Calculated properties

LDA run on La₂Pt₃In₃ (Amm2, #38) finished: unit-cell volume = 351.3 Å³, number of formula units Z = 2
optPBE-vdW run on BeZnAt₄ (C2, #5) finished: unit-cell volume (12 atoms) = 499.5 Å³